monoclinic MgPb2SnSe2S2 (P21/m, #11), 2 + 2 superlattice
functional: DFT-HSE06
Se–neighbour distance averaged over the 6 closest atoms: 2.984 angstrom
S–neighbour distance averaged over the 6 closest atoms: 2.902 angstrom